Q: What does r2SCAN give for FePdAu (space group I4mm, tetragonal)?
A: The average interband contribution to Im(ε) in the 800–2500 nm range is 37.

Q: What does r2SCAN give for CsYbF3 (space group Pm-3m, cubic) (remark: doubtful: two programs disagree under PBEsol)?
A: The ΔEf is -4.01 eV atom⁻¹.

Q: What does r²SCAN + SOC give for CrNiRhIr (space group Pmm2)?
A: The Cr orbital moment for magnetization along the b axis is 0.005 μ_B, the Ni orbital moment for magnetization along the b axis is 0.070 μ_B and the orbital contribution to the Cr magnetic moment with spins oriented along the c axis is 0.035 μ_B.

Q: What does HSE06 give for ordered GeTe0.25Se0.75 (space group R3m, rhombohedral)?
A: The calculated smallest direct band-gap energy Eg,dir is 0.38 eV, the calculated band gap with SOC is 0.23 eV and the calculated direct band gap with SOC is 0.29 eV.

Task: estimate the PET-MAD-S 1.6 (machine-learned potential) result for Rb2MgCdF6 (space group Fm-3m, cubic).
Answer: VRH shear modulus G 33.19 GPa, Young's modulus (Voigt–Reuss–Hill average) 85.65 GPa, C11 123.5 GPa, C12 40.44 GPa, C44 28.56 GPa and Poisson's ratio (Hill) 0.290

Q: What does r2SCAN give for InHfS2 (space group P63/mmc, hexagonal)?
A: The signed spin polarisation of the current (majority +, minority −) is -25 %, the smallest unscreened plasma frequency for any polarisation direction is 2.98 eV, the largest plasma energy ħω_p along any direction is 3.16 eV, the ρ0λ is 29.7 10⁻¹⁶ Ω m², the resistivity × electron MFP, best axis is 29.2 10⁻¹⁶ Ω m² and the highest ρλ among the transport axes is 30.8 10⁻¹⁶ Ω m².

Q: What does r2SCAN give for BaZnAsF (space group P4/nmm, tetragonal)?
A: The energy separation between the two highest valence bands is 0.00 eV.

Task: estimate the HSE06 result for CsTlMn2Cl6 (space group C2/c, monoclinic).
Answer: calculated smallest direct band-gap energy Eg,dir 4.88 eV and calculated band gap with SOC 4.68 eV